In4TeSeS2 in Pm, monoclinic / r2SCAN+D3(BJ) / unit-cell volume: 237.1 Å³ / number of formula units Z: 1